DFT results

SrLa2Rh [R3m] by r2SCAN meta-GGA -> total magnetic moment 0.00 μB/formula unit
TbAuCd [P-62m] by r2SCAN meta-GGA (remark: 4f moments left out) -> total magnetic moment 0.00 μB/formula unit
mercury selenogallate (HgGa2Se4) [I-42m] by HSEsol -> total magnetic moment 0.00 μB/formula unit
LiSi2BN4 [I-4] by r2SCAN meta-GGA -> total magnetic moment 0.00 μB/formula unit
Fe6Ga2B [P-62m] by r2SCAN meta-GGA -> total magnetic moment 15.00 μB/formula unit
Ra5Hg3Sb [P2_1/c] by r2SCAN+D4 -> total magnetic moment 0.00 μB/formula unit
Gd3Fe3AlGa2 [Amm2] by DFT (PBEsol) (remark: doubtful; another spin order may be lower) -> total magnetic moment 21.50 μB/formula unit
SiSeS [P2_1/c] by optB86b-vdW -> total magnetic moment 0.00 μB/formula unit
HfTaSe [P4/nmm] by rVV10 -> total magnetic moment 0.00 μB/formula unit
Fe5Ni6Ga [C2/m] by HSE06 hybrid DFT (remark: another spin order may be lower) -> total magnetic moment 19.37 μB/formula unit
Zr3Pt2N2 [R-3m] by r2SCAN meta-GGA -> total magnetic moment 0.00 μB/formula unit
SiH3I [P2_1/c] by r2SCAN+rVV10 -> total magnetic moment 0.00 μB/formula unit
TiV2O7 [R-3] by r2SCAN+U -> total magnetic moment 0.00 μB/formula unit
Sc3SeS3 [Cm] by r2SCAN meta-GGA -> total magnetic moment 0.00 μB/formula unit
Rb2TiI2Br4 [I4/mmm] by r2SCAN+rVV10 -> total magnetic moment 0.00 μB/formula unit
NiAs-type CrSb [P63/mmc] by DFT-LDA (remark: other calculations of this phase find no net moment) -> total magnetic moment 2.55 μB/formula unit